Computed values

| formula | symmetry | system | method | result |
|---|---|---|---|---|
| TiRh4Zn2Ge | I4mm | - | SevenNet-l3i5 (machine-learned potential) | shear modulus (Hill average) 32.67 GPa; Young's modulus (Hill average) 92.74 GPa; highest zone-centre vibration of the computed cell 244.3 cm⁻¹; energy relative to the P4/mmm order with 100% unlike pairs -3.077 meV/atom; Poisson's ratio (Hill average) 0.419; longitudinal speed of sound in a polycrystal 4.904 km/s |
| Ag3Ga8 | Pm-3m | - | r²SCAN | unscreened plasma energy of free electrons 6.46 eV; lowest plasmon 13.07 eV; plasmonic quality −ε1/ε2 at 633 nm 1.5; sunlight absorbed by an opaque piece 18 %; daylight through a 10 nm film 17 %; mean interband ε2 from 800 to 2500 nm 78 |
| Tb2O2S | P-3m1 | holes | r2SCAN + SOC | Seebeck coefficient at 300 K (doping 1e+18 per cm³) 562 μV/K; Seebeck coefficient at 300 K (doping 1e+19 per cm³) 366 μV/K; Seebeck coefficient at 300 K (doping 1e+20 per cm³) 190 μV/K; Seebeck coefficient at 300 K (doping 1e+21 per cm³) 67 μV/K |
| MgTe | F-43m | substitutional Li impurity at the Mg site | r2SCAN+rVV10, against HSE06's band edges | defect's acceptor level, above the valence-band top 0.81 eV; defect's deepest level, from the nearer band edge 0.81 eV |